First-principles data

DFT-r2SCAN predicts that interstitial He in Y$_{5}$Ni$_{10}$Cu$_{2}$ (Imm2, no. 44) (remark: in a cell of 17 atoms) has a binding energy of a single interstitial He atom of -0.99 eV and an effective volume of one added helium atom of 2.6 Å³.